First-principles data

crystal; space group; theory; remark; result
CoSbAs; P21/c; PBEsol+DMFT at 600 K with a fixed double counting, paramagnetic; -; "PM-state E_gap (DMFT) 0.0 eV; instantaneous on-site magnetic moment m_inst (DMFT) 1.352 μ_B; long-lived local magnetic moment (DMFT) 0.03 μ_B"
barium calcium nickel carbide Ba2Ca2Ni3C5; No. 12; DFT-r2SCAN; -; worst-axis ρ_0λ 281 ×10⁻¹⁶ Ω m²
cesium selenide Cs2Se5; No. 19; r2SCAN+rVV10; -; "m*_DOS (electrons) 1.8 m₀; conduction-band effective DOS at 300 K 5.8e+19 cm^-3; gap to the next-higher conduction band 0.10 eV; m_h* 3.3 m₀; m_dh* 3.6 m₀; effective density of states in the valence band at 300 K 1.7e+20 cm^-3"
Ta-Nb-Au compound TaNb3Au2; No. 38; DFT-HSE06; without LO-TO splitting; highest Γ-point phonon frequency 259 cm⁻¹